## hexagonal Li2Yb3ZnSn3 (P-6m2)
DFT-r2SCAN results
unit-cell volume: 209.8 Å³
number of atoms in the cell: 9

## tetragonal Sc5HfAg4 (P4/mmm)
PET-MAD-S 1.6 (machine-learned potential) results
cell volume V: 206.9 Å³
number of atoms in the cell: 10

## TiIrPtFe (Pmmm)
PET-OMat-S (machine-learned potential) results
conventional cell volume (4 atoms): 56.34 Å³
volume per atom: 14.09 Å³

## GeSi (P21)
DFT-HSE06 results
cell volume V: 685.1 Å³
number of formula units Z: 16
volume per atom: 21.41 Å³

## Nb4Al3Mo2 (P-3m1)
DFT-HSE06 results
unit cell volume (9 atoms): 148.0 Å³
volume per atom: 16.45 Å³

## rhombohedral ScLiS2 (R3m)
DFT-PBEsol results
unit cell volume (hexagonal axes, 12 atoms): 231.4 Å³
volume per atom: 19.28 Å³

## trigonal Hf5NbC3 (P31m)
DFT-r2SCAN results
unit cell volume: 143.9 Å³
number of atoms in the cell: 9

## Cs3Mn2Cl9 (Cm)
r2SCAN+U+rVV10 results
unit cell volume: 796.3 Å³
number of atoms in the cell: 28

## tetragonal ordered In0.5Ga0.25Al0.25P (P-4m2)
DFT-r2SCAN results
unit cell volume (8 atoms): 183.1 Å³

## monoclinic Na2ZnMnO4 (P2/m)
r2SCAN+U results
conventional cell volume (Z = 1): 82.24 Å³

## orthorhombic Y2ScBC3 (Cmcm)
DFT-r2SCAN results
cell volume: 397.6 Å³
number of formula units Z: 4
volume per atom: 14.20 Å³

## In4Se3S (R3m)
r2SCAN+D3(BJ) results
unit cell volume (hexagonal axes, 24 atoms): 689.5 Å³
volume per atom: 28.73 Å³